At the PBEsol level, Ru2PbCaO6 in #121 (remark: another spin order may be lower) shows a magnetic moment per formula unit of 2.56 μB. At the PBE level, Ti3BaO6 in #123 (remark: another spin order may be lower) shows a magnetic moment per formula unit of 1.73 μB. According to PBE, Ti4N5 in #12 has a magnetic moment per formula unit of 0.00 μB. At the r2SCAN+rVV10 level, Cd(OH)2·3H2O in #5 shows a magnetic moment per formula unit of 0.00 μB. According to r2SCAN, CuCd3 in P42/mnm has a magnetic moment per formula unit of 0.00 μB. According to r2SCAN, Ga4RhNiLi in #123 has a magnetic moment per formula unit of 0.00 μB. According to r2SCAN+rVV10, YZnSi in P63/mmc has a magnetic moment per formula unit of 0.00 μB. At the r2SCAN level, SnNi4Gd in #216 shows a magnetic moment per formula unit of 0.00 μB. According to PBE, SnLa2S in #166 has a magnetic moment per formula unit of 0.00 μB. At the r2SCAN+rVV10 level, Cu2InGaS4 in I-42m shows a magnetic moment per formula unit of 0.00 μB. At the revPBE+D3 level, Heusler MnRu2Si (remark: in its own antiferromagnetic order) shows a magnetic moment per formula unit of 0.00 μB. According to PBE, HfEuO3 in #167 has a magnetic moment per formula unit of 0.00 μB.